r2SCAN and HSE06 predicts that YCu2O4 (I41/a) has a frequency of the most intense IR-active phonon of 499 cm-1, an integrated molar absorption coefficient of the strongest IR band of 1060 km/mol, a total integrated IR intensity of 3423 km/mol and a largest ω_LO among the polar modes of 648 cm-1.

r2SCAN+U predicts that Cs2RbMo3F12 (R-3m) has an effective mass of electrons in the (001) plane of 1.0 m₀ and an electron effective mass along the c axis of 49 m₀.

DFT-r2SCAN predicts that Ta₄CrRu₃ (P4/mmm, No. 123) has a mean net atomic charge of Ta from Bader analysis of 0.98 e, a mean net atomic charge of Cr from Bader analysis of -0.22 e and a mean net atomic charge of Ru from Bader analysis of -1.23 e.

DFT-r2SCAN predicts that tricalcium tellurate (R3̄, No. 148) has an energy spacing of the two uppermost valence bands of 0.02 eV.